Simulation summary

Formula; Space group; Case; Theory; Remark; Result
NbIr3; Pm-3m; -; HSE; -; "elastic constant C44 286.7 GPa; Poisson's ratio (Hill average) 0.223; longitudinal speed of sound in a polycrystal 5.978 km/s; transverse speed of sound in a polycrystal 3.571 km/s; elastic Debye temperature 481.4 K"
Ni2In3; P-3m1; -; r²SCAN; -; "wavelength (dip in reflectance) 400 nm; reflectance (dip in reflectance) 42 %"
Mn2Pt9Cu; P4/mmm; -; r²SCAN; -; "states at the Fermi level per eV per atom of its element (Mn 3d) 0.25; states at the Fermi level per eV per atom of its element (Pt 5d) 0.83; states at the Fermi level per eV per atom of its element (Cu 3d) 0.35"
Ca4Rh7Bi6; Im-3m; (100) face; r²SCAN; -; surface energy 1.10 J/m²
okayamalite (Ca2SiB2O7); -; holmium atom occupying a calcium lattice site, in the growth that favours it most; r2SCAN with HSE06 band edges; further charges may be stable; "formation energy with Fermi level at valence band top (charge +1) -3.84 eV; formation energy with Fermi level at valence band top (charge -1) 8.69 eV"
Zr2MoAl3; R-3m; -; r²SCAN; -; "colour CIELAB (L*) 77; colour CIELAB (a*) 4; colour CIELAB (b*) 0.00; colour CIELAB (C*) 4"
Y2Ru5ZnB2; P4/mbm; -; r²SCAN; -; "electrons per atom (filled shells, Y 4d) 2.1; band centre from the Fermi level (filled shells, Y 4d) -2.54 eV; electrons per atom (filled shells, Ru 4d) 7.4; band centre from the Fermi level (filled shells, Ru 4d) -2.12 eV; electrons per atom (filled shells, Zn 3d) 9.9; band centre from the Fermi level (filled shells, Zn 3d) -6.79 eV"
Fe3Ga2Al6; P-1; -; r²SCAN; -; "shear modulus 81 GPa; Young's modulus 195 GPa"
GaAl3P2As2; P3m1; neutral As-on-P antisite (next to 4 Al), 32-atom cell, from the pure elements; PET-OMat-S (machine-learned potential); -; formation energy 0.28 eV
CdZn3Se4; P-43m; (110) surface, ending in CdZnSe2 over Se, from the bulk band edges; r²SCAN; -; surface ionization energy 5.90 eV
MoSeTe on WSeS; -; -; r2SCAN+rVV10; -; "binding energy 17.68 meV/Å²; spacing 3.658 Å; interface dipole -0.107 eV"
TiV2N; P4/nmm; -; r²SCAN; -; "shear modulus 94.4 GPa; Young's modulus 245 GPa; Poisson ratio 0.30; density 5.79 g/cm³; hydrostatic bulk modulus 198 GPa; universal anisotropy index 0.27"
ZnGa2SiAs4; I-42m; zinc vacancy defect; DD-RSH-CAM; further charges may be stable; "transition level above valence band (+2/-2) 0.18 eV; transition level below conduction band (+2/-2) 1.61 eV"
Pd5AlI2; I4/mmm; -; r2SCAN+rVV10; -; "quadrupole coupling size (I) 364 MHz; highest NQR line (I) 109 MHz"
Cs2NbCl4I2; I4/mmm; -; GGA-PBEsol; -; volume 33.7 Å³ per atom
HfGeSe; P4/nmm; electron transport; HSE06+SOC; -; "Seebeck coefficient at 300 K (doping 1e+18 per cm³) 13 μV/K; Seebeck coefficient at 300 K (doping 1e+19 per cm³) 10 μV/K; Seebeck coefficient at 300 K (doping 1e+21 per cm³) -49 μV/K"
MgZr6O12; R-3; -; r²SCAN; -; "density 5.68 g/cm³; energy above competing phases 66 meV/atom; cohesive energy 7.19 eV/atom; states at Fermi level 0.20 per eV per atom"
Sr2PtTiO6; I4/m; -; r²SCAN; -; "hole mass (in the ab plane) 2.7 m_e; hole mass (along c) 1.3 m_e"
Mo12Ga2AlSi; Pmmm; -; r²SCAN; -; "interband ε2 (3 eV) 25; interband ε2 (5 eV) 13"
Y2Ru2Si2B; C2/m; -; r²SCAN; -; "absorption of a small sphere in water (400 to 700 nm) 13 μm²/μm³; absorption of a small sphere in water (700 to 1350 nm) 6.2 μm²/μm³"
Na2LiSnBr6; R3; -; r2SCAN+rVV10; -; sizes of spin moments (with spin-orbit coupling, Sn) 0.24 μB
Sc2AlN3; P-3m1; -; r²SCAN; -; "lowest optical phonon at the zone centre (negative if imaginary) 186.3 cm⁻¹; mean lattice thermal conductivity at 300 K 21.58 W/(m K); lattice thermal conductivity across the c axis at 300 K 21.45 W/(m K); lattice thermal conductivity along the c axis at 300 K 21.82 W/(m K); mean lattice thermal conductivity at 300 K with a single isotope of each element 21.58 W/(m K)"
C13H8N2OTe; C2; -; r2SCAN+rVV10; -; distance to the next valence band 0.03 eV
(NH4)2Pd(C2O4)2·2H2O; P21/c; -; r2SCAN+rVV10 shifted to the HSE06 gap; -; "refractive index at 589 nm (at 21° from a) 1.50; refractive index at 589 nm (along b) 1.65; refractive index at 589 nm (at 39° from c) 1.88"